| Formula | Space group | Functional | Result |
|---|---|---|---|
| CsK2Mo3F12 | R-3m | r²SCAN+U | conventional cell volume (hexagonal axes, Z = 3) 1015 Å³ |
| MgV2Se4 | C2/c | HSE06+D3 | unit cell volume 556.4 Å³; number of atoms in the cell 28; volume per atom 19.87 Å³ |
| Mo3V2 | P4/mmm | SevenNet-l3i5 (machine-learned potential) | volume of the conventional unit cell (10 atoms) 148.7 Å³; volume per atom 14.87 Å³ |
| Sc2Ti2Ni8AlGa3 | Cm | GGA-PBEsol | volume of the conventional unit cell 431.0 Å³; number of formula units Z 2 |
| MoFeB | Pmma | r²SCAN | unit cell volume 189.4 Å³; number of atoms in the cell 18 |
| CaAu4Pt2 | I4/mmm | r²SCAN | conventional cell volume (Z = 2) 260.4 Å³ |
| Ta2W3 | R-3m | r²SCAN | volume of the conventional unit cell (hexagonal axes) 249.3 Å³; number of formula units Z 3 |
| wurtzite ZnS | - | PET-OMat-S+D3(BJ) (machine-learned potential) | unit cell volume 77.91 Å³; number of formula units Z 2 |